formula, space group, theory, r2SCAN-calculated K_Reuss at room temperature [GPa]
Ba₄Ta₆O₁₉, I23, "r2SCAN, Reuss's bound at 300 K", 90.6
CrCoSi, Pnma, "r2SCAN, Reuss's bound at 300 K", 159.4